[r2SCAN+rVV10] C10H10LiNO3 (C2): hole mass along the b-axis = 4.8 m0, m_h* at 6° from [101] = 10 m0, m_h* at 3° from [10−1] = 25 m0
[optB88-vdW] Ag3NbSe4 (P-43m): formation energy from the elements = -0.36 eV per atom